According to r²SCAN, Zr9S2 in I41/amd has an imaginary part of the interband dielectric function at 0.5 eV of 84, an imaginary part of the interband dielectric function at 0.75 eV of 63, an imaginary part of the interband dielectric function at 1 eV of 42, an imaginary part of the interband dielectric function at 1.25 eV of 33, an imaginary part of the interband dielectric function at 1.5 eV of 32 and an imaginary part of the interband dielectric function at 2 eV of 23.

At the r²SCAN level, Sr₂CuIn₃ in Cm, monoclinic shows an imaginary part of the interband dielectric function at 0.5 eV of 30, an imaginary part of the interband dielectric function at 0.75 eV of 32, an imaginary part of the interband dielectric function at 1 eV of 31, an imaginary part of the interband dielectric function at 1.25 eV of 22, an imaginary part of the interband dielectric function at 1.5 eV of 25 and an imaginary part of the interband dielectric function at 2 eV of 24.

At the r²SCAN level, CaCu2Zn5 in Immm shows an imaginary part of the interband dielectric function at 0.5 eV of 126, an imaginary part of the interband dielectric function at 0.75 eV of 69, an imaginary part of the interband dielectric function at 1 eV of 48, an imaginary part of the interband dielectric function at 1.25 eV of 31, an imaginary part of the interband dielectric function at 1.5 eV of 19 and an imaginary part of the interband dielectric function at 2 eV of 9.9.

According to r²SCAN, CaPtZn in P6₃/mmc, hexagonal has an imaginary part of the interband dielectric function at 3 eV of 9.7 and an imaginary part of the interband dielectric function at 5 eV of 3.0.

According to r²SCAN, Hf₂ZrAg in P4/mmm, tetragonal has an imaginary part of the interband dielectric function at 3 eV of 13 and an imaginary part of the interband dielectric function at 5 eV of 6.2.

At the r²SCAN level, Hf₂CS MAX phase in P6₃/mmc, hexagonal shows an imaginary part of the interband dielectric function at 0.5 eV of 42, an imaginary part of the interband dielectric function at 0.75 eV of 37, an imaginary part of the interband dielectric function at 1 eV of 35, an imaginary part of the interband dielectric function at 1.25 eV of 30, an imaginary part of the interband dielectric function at 1.5 eV of 25 and an imaginary part of the interband dielectric function at 2 eV of 11.

At the r²SCAN level, C15 NaPt2 in Fd-3m shows an imaginary part of the interband dielectric function at 3 eV of 9.2 and an imaginary part of the interband dielectric function at 5 eV of 3.4.

At the r²SCAN level, Pt₄Cu₃Al in I4/mmm, tetragonal shows an imaginary part of the interband dielectric function at 3 eV of 13 and an imaginary part of the interband dielectric function at 5 eV of 5.5.

At the r²SCAN level, UFe2Ni in P4/mmm shows an imaginary part of the interband dielectric function at 0.5 eV of 46, an imaginary part of the interband dielectric function at 0.75 eV of 36, an imaginary part of the interband dielectric function at 1 eV of 38, an imaginary part of the interband dielectric function at 1.25 eV of 33, an imaginary part of the interband dielectric function at 1.5 eV of 33 and an imaginary part of the interband dielectric function at 2 eV of 29.

At the r²SCAN level, MoSi₂ in Pnma, orthorhombic shows an imaginary part of the interband dielectric function at 3 eV of 19 and an imaginary part of the interband dielectric function at 5 eV of 21.

At the r²SCAN level, Ac2BiHO in I-4m2 shows an imaginary part of the interband dielectric function at 0.5 eV of 1.5, an imaginary part of the interband dielectric function at 0.75 eV of 1.1, an imaginary part of the interband dielectric function at 1 eV of 1.1, an imaginary part of the interband dielectric function at 1.25 eV of 1.3, an imaginary part of the interband dielectric function at 1.5 eV of 1.8 and an imaginary part of the interband dielectric function at 2 eV of 5.3.

At the r²SCAN level, Pd₅ZnAl₂ in I4/mmm, tetragonal shows an imaginary part of the interband dielectric function at 0.5 eV of 29, an imaginary part of the interband dielectric function at 0.75 eV of 19, an imaginary part of the interband dielectric function at 1 eV of 26, an imaginary part of the interband dielectric function at 1.25 eV of 27, an imaginary part of the interband dielectric function at 1.5 eV of 18 and an imaginary part of the interband dielectric function at 2 eV of 14.

At the r²SCAN level, Ti₂FeAl in P4/mmm, tetragonal shows an imaginary part of the interband dielectric function at 0.5 eV of 41, an imaginary part of the interband dielectric function at 0.75 eV of 38, an imaginary part of the interband dielectric function at 1 eV of 34, an imaginary part of the interband dielectric function at 1.25 eV of 27, an imaginary part of the interband dielectric function at 1.5 eV of 23 and an imaginary part of the interband dielectric function at 2 eV of 23.

According to r²SCAN, Ni₅Zn₄Ga in P4/mmm, tetragonal has an imaginary part of the interband dielectric function at 0.5 eV of 38, an imaginary part of the interband dielectric function at 0.75 eV of 21, an imaginary part of the interband dielectric function at 1 eV of 18, an imaginary part of the interband dielectric function at 1.25 eV of 18, an imaginary part of the interband dielectric function at 1.5 eV of 17 and an imaginary part of the interband dielectric function at 2 eV of 12.

At the r²SCAN level, MgCu₅Ga₂ in P4/mmm, tetragonal shows an imaginary part of the interband dielectric function at 3 eV of 16 and an imaginary part of the interband dielectric function at 5 eV of 6.3.

At the r²SCAN level, ScCu₂Zn₉ in P6/mmm, hexagonal shows an imaginary part of the interband dielectric function at 3 eV of 19 and an imaginary part of the interband dielectric function at 5 eV of 5.0.